Task: estimate the PET-OMat-S (machine-learned potential) result for β1-Cu3Al (biaxially strained by +2.4% in the (001) plane, cell otherwise fixed).
Answer: lowest ω_opt(Γ) (< 0 if imaginary) 135.4 cm-1

Q: What does DFT-r2SCAN give for Li2HCl (R-3m) (under uniaxial strain of +3% in the [1-100] direction)?
A: The lowest ω_opt(Γ) (< 0 if imaginary) is 163.1 cm-1 and the ⟨ε∞⟩ is 3.121.